Calculations on 3R-tungsten disulfide (T = 600 K) with r2SCAN+rVV10 yield a median group velocity of heat-carrying phonons along the direction of lowest thermal conductivity of 1.1 km s⁻¹ and a median heat-carrier lifetime in the least thermally conductive direction of 41 ps.

With r2SCAN+rVV10, we obtain for BiCuO$_{2}$ in P2$_{1}$/m (T = 300 K) a median phonon group velocity (heat-carrying modes, κ$_{max}$ direction) of 1.7 km s⁻¹ and a median relaxation time τ of the heat carriers in the direction of maximum thermal conductivity of 16 ps.

Calculations on praseodymium oxybromide in P4/nmm (T = 600 K) with r2SCAN+rVV10 yield a median group velocity of heat-carrying phonons along the direction of lowest thermal conductivity of 1.2 km s⁻¹ and a median heat-carrier lifetime in the least thermally conductive direction of 3.6 ps.

Calculations on O3-nickel dioxide (T = 600 K) with r2SCAN+U+rVV10 yield a median group velocity of heat-carrying phonons along the direction of lowest thermal conductivity of 1.8 km s⁻¹ and a median heat-carrier lifetime in the least thermally conductive direction of 16 ps.

With r2SCAN+U, we obtain for ZnCrP$_{2}$O$_{7}$ in P$\bar{1}$ (T = 300 K) a median phonon group velocity (heat-carrying modes, κ$_{max}$ direction) of 2.6 km s⁻¹ and a median relaxation time τ of the heat carriers in the direction of maximum thermal conductivity of 2.8 ps.

With r2SCAN+rVV10, we obtain for ZrSe$_{2}$S in P2$_{1}$/m (T = 300 K) a median phonon group velocity (heat-carrying modes, κ$_{max}$ direction) of 2.1 km s⁻¹ and a median relaxation time τ of the heat carriers in the direction of maximum thermal conductivity of 19 ps.

Calculations on AgScP$_{2}$O$_{7}$ in C2 (T = 300 K) with r2SCAN yield a κ-weighted median phonon speed of 2.6 km s⁻¹.

With r2SCAN+rVV10, we obtain for Sr$_{4}$BiSbO in I4mm (T = 300 K) a median group velocity of heat-carrying phonons along the direction of lowest thermal conductivity of 1.7 km s⁻¹ and a median heat-carrier lifetime in the least thermally conductive direction of 31 ps.

Calculations on BaAs$_{2}$O$_{6}$ in C2/c (T = 300 K) with r2SCAN yield a median group velocity of heat-carrying phonons along the direction of lowest thermal conductivity of 1.5 km s⁻¹ and a median heat-carrier lifetime in the least thermally conductive direction of 11 ps.

With r2SCAN+rVV10, we obtain for CrZr3S8 in R-3m (at 300 K) a median phonon group velocity (heat-carrying modes, κ$_{max}$ direction) of 2.9 km s⁻¹ and a median relaxation time τ of the heat carriers in the direction of maximum thermal conductivity of 17 ps.

With r2SCAN, we obtain for RbHB$_{2}$P$_{2}$O$_{9}$ in P2$_{1}$/c (T = 300 K) a κ-weighted median phonon speed of 1.6 km s⁻¹.

Calculations on ScPSe$_{2}$S$_{2}$ in P$\bar{1}$ (T = 600 K) with r2SCAN+rVV10 yield a median group velocity of heat-carrying phonons along the direction of lowest thermal conductivity of 1.2 km s⁻¹ and a median heat-carrier lifetime in the least thermally conductive direction of 9.1 ps.

With r2SCAN, we obtain for BaPdPtO$_{6}$ in P312 (T = 600 K) a median group velocity of heat-carrying phonons along the direction of lowest thermal conductivity of 1.5 km s⁻¹ and a median heat-carrier lifetime in the least thermally conductive direction of 6.8 ps.

Calculations on SrCo$_{4}$O$_{8}$ in C2/m (T = 600 K) with r2SCAN+U yield a median phonon group velocity (heat-carrying modes, κ$_{max}$ direction) of 3.5 km s⁻¹ and a median relaxation time τ of the heat carriers in the direction of maximum thermal conductivity of 2.4 ps.

With r2SCAN, we obtain for barium squarate in I4/mcm (T = 600 K) a κ-weighted median phonon speed of 2.4 km s⁻¹.

Calculations on AuPS$_{2}$ in Pm (T = 300 K) with r2SCAN+rVV10 yield a median phonon group velocity (heat-carrying modes, κ$_{max}$ direction) of 3.9 km s⁻¹ and a median relaxation time τ of the heat carriers in the direction of maximum thermal conductivity of 4.4 ps.

Calculations on MgGa2S4 in R-3m (at 600 K) with r2SCAN+rVV10 yield a median group velocity of heat-carrying phonons along the direction of lowest thermal conductivity of 1.9 km s⁻¹ and a median heat-carrier lifetime in the least thermally conductive direction of 68 ps.

With r2SCAN+rVV10, we obtain for aluminum monoselenide in P6$_{3}$/mmc (T = 600 K) a median group velocity of heat-carrying phonons along the direction of lowest thermal conductivity of 1.4 km s⁻¹ and a median heat-carrier lifetime in the least thermally conductive direction of 26 ps.

Calculations on tetradymite (Bi$_{2}$Te$_{2}$S) in R$\bar{3}$m (T = 300 K) with r2SCAN+rVV10 yield a median group velocity of heat-carrying phonons along the direction of lowest thermal conductivity of 0.96 km s⁻¹ and a median heat-carrier lifetime in the least thermally conductive direction of 97 ps.

With r2SCAN, we obtain for petedunnite (CaZnSi$_{2}$O$_{6}$) (T = 300 K) a median group velocity of heat-carrying phonons along the direction of lowest thermal conductivity of 2.7 km s⁻¹ and a median heat-carrier lifetime in the least thermally conductive direction of 6.7 ps.

Calculations on Ca$_{2}$PtO$_{4}$ in Cmmm (T = 600 K) with r2SCAN yield a median phonon group velocity (heat-carrying modes, κ$_{max}$ direction) of 3.3 km s⁻¹ and a median relaxation time τ of the heat carriers in the direction of maximum thermal conductivity of 6.4 ps.

Calculations on Dy$_{3}$BeCrS$_{7}$ in P6$_{3}$ (T = 300 K) with r2SCAN yield a median phonon group velocity (heat-carrying modes, κ$_{max}$ direction) of 2.0 km s⁻¹ and a median relaxation time τ of the heat carriers in the direction of maximum thermal conductivity of 12 ps.

Calculations on KSbO3 in R-3 (at 300 K) with r2SCAN yield a median group velocity of heat-carrying phonons along the direction of lowest thermal conductivity of 1.9 km s⁻¹ and a median heat-carrier lifetime in the least thermally conductive direction of 14 ps.

With r2SCAN, we obtain for Sr$_{4}$NF$_{5}$ in Immm (T = 300 K) a median group velocity of heat-carrying phonons along the direction of lowest thermal conductivity of 1.9 km s⁻¹ and a median heat-carrier lifetime in the least thermally conductive direction of 12 ps.